Calculated properties

[GGA-PBEsol] Ba2Ir2RhAuB4 (C222): lowest zone-center optical phonon frequency (negative if imaginary) = 72.98 1/cm
[PET-MAD-S 1.6 (machine-learned potential)] NiAs-type SnCu: lowest zone-center optical phonon frequency (negative if imaginary) = 100.8 1/cm
[rVV10] L12 CrPd3 (Pm-3m) (remark: not the ground state): lowest zone-center optical phonon frequency (negative if imaginary) = 135.6 1/cm
[r²SCAN] BaSrCrTaO6 (F-43m), under 4 GPa (remark: not the ground state): lowest zone-center optical phonon frequency (negative if imaginary) = 85.63 1/cm
[SevenNet-0 (machine-learned potential)] BaCaOSe (P63mc), at the lattice parameters of BaCaOS: lowest zone-center optical phonon frequency (negative if imaginary) = 45.96 1/cm
[GGA-PBEsol] W2CuCS2 (P3m1): lowest zone-center optical phonon frequency (negative if imaginary) = 79.95 1/cm
[r²SCAN] LaCuSnS3 (P21/m), -1% (001) biaxial strain (remark: doubtful: it relaxed to a cell whose proportions differ from the given one's by over 8%): lowest zone-center optical phonon frequency (negative if imaginary) = 48.50 1/cm, one-third of the trace of the high-frequency dielectric tensor = 7.337, direction-averaged n(0) = 2.709
[r²SCAN] delafossite PdCoO2 (R-3m), +0.8% biaxial strain in the (10-10) plane: lowest zone-center optical phonon frequency (negative if imaginary) = 160.2 1/cm
[r²SCAN] Ti2VSi3 (Amm2), under 8 GPa: lowest zone-center optical phonon frequency (negative if imaginary) = 169.9 1/cm
[r²SCAN] NaLi2BrI2 (I4/mmm), under 3 GPa: lowest zone-center optical phonon frequency (negative if imaginary) = 50.82 1/cm, one-third of the trace of the high-frequency dielectric tensor = 3.634, direction-averaged n(0) = 1.906, refractive index difference n_e − n_o = -0.022
[MEAM (force field)] MnCoNi4 (Pmm2): lowest zone-center optical phonon frequency (negative if imaginary) = 108.3 1/cm
[EAM (force field)] Ta2AgPdAl2 (C2/m) (remark: doubtful: it relaxed to a cell whose proportions differ from the given one's by over 8%): lowest zone-center optical phonon frequency (negative if imaginary) = -68.92 1/cm
[GGA-PBEsol] ScZn2 (P6/mmm): lowest zone-center optical phonon frequency (negative if imaginary) = 115.4 1/cm
[PET-OMat-S+D3(BJ) (machine-learned potential)] Sc2CS (I-42d): lowest zone-center optical phonon frequency (negative if imaginary) = 122.3 1/cm
[GGA-PBEsol] BaSrMgAs2 (Cmc21), under 2 GPa: lowest zone-center optical phonon frequency (negative if imaginary) = 67.04 1/cm
[GGA-PBEsol] Ba2AlNbO6 (Fm-3m), at the lattice parameters of Ba2AlBiO6: lowest zone-center optical phonon frequency (negative if imaginary) = 118.3 1/cm
[PET-OMat-S (machine-learned potential)] V2Pd (P4/nmm), under 6 GPa: lowest zone-center optical phonon frequency (negative if imaginary) = 90.95 1/cm
[r²SCAN] Au2Al2SeS3 (C2), at the lattice parameters of Ag2Al2SeS3: lowest zone-center optical phonon frequency (negative if imaginary) = 36.33 1/cm
[GGA-PBEsol] Ti4TaV3Mn2 (Amm2), +2% uniaxial deformation along [100]: lowest zone-center optical phonon frequency (negative if imaginary) = 62.95 1/cm
[MACE-MPA-0 (machine-learned potential)] Pb2ZnSeS2 (C2/c), on the lattice of Pb2SnSeS2: lowest zone-center optical phonon frequency (negative if imaginary) = -144.4 1/cm
[PET-MAD-S 1.6 (machine-learned potential)] RhAuCu4 (F-43m): lowest zone-center optical phonon frequency (negative if imaginary) = 47.20 1/cm
[r²SCAN] Rb3YI6 (R-3): lowest zone-center optical phonon frequency (negative if imaginary) = 28.84 1/cm, one-third of the trace of the high-frequency dielectric tensor = 2.911, direction-averaged n(0) = 1.706, refractive index difference n_e − n_o = 0.026
[GGA-PBEsol] Sr2CrSbO6 (C2/m): lowest zone-center optical phonon frequency (negative if imaginary) = 68.20 1/cm
[PET-MAD-S 1.6 (machine-learned potential)] In2AlP2Bi (P-3m1): lowest zone-center optical phonon frequency (negative if imaginary) = 20.77 1/cm